## Mg2 Pt3 Ta1 (space group P4/mmm, No. 123)
HSE06 results
conventional cell volume (6 atoms): 94.45 Å³

## Ag1 Br4 Na2 Tl1 (space group P4/mmm, No. 123)
optB86b-vdW results
unit cell volume (8 atoms): 230.2 Å³

## Cd1 K1 (space group P6₃/mmc, No. 194)
r2SCAN results
unit cell volume (12 atoms): 430.8 Å³

## 1T-HfS2 (space group P-3m1)
rVV10 results
conventional cell volume (3 atoms): 68.16 Å³

## ordered AgBr₀.₇₅Cl₀.₂₅ (space group P4̄3m, No. 215)
PET-MAD-S 1.6 (machine-learned potential) results
unit cell volume: 236.5 Å³
number of atoms in the cell: 8

## Ga4 La1 Ni1 Rh2 (space group R3̄m, No. 166)
PET-OMat-S (machine-learned potential) results
cell volume (hexagonal axes, Z = 3): 414.9 Å³

## Bi1 Mn1 Sb1 Te4 (space group R3m, No. 160)
PET-OMat-S+D3(BJ) (machine-learned potential) results
volume of the conventional unit cell (hexagonal axes): 629.6 Å³
number of formula units Z: 3

## V4OF11 (space group P1)
r2SCAN+U results
conventional cell volume: 201.0 Å³
number of formula units Z: 1